Computed values

monoclinic Ba$_{2}$BiTaO$_{6}$ by a photovoltaic cell's simulation (drift-diffusion, with HSE06's gap and AMSET on r2SCAN's bands) -> power conversion efficiency (PCE) under sunlight 2.81 %, FF under sunlight 87 %, short-circuit photocurrent normalised to incident solar power 15 mA/W, open-circuit voltage under solar illumination 2.13 V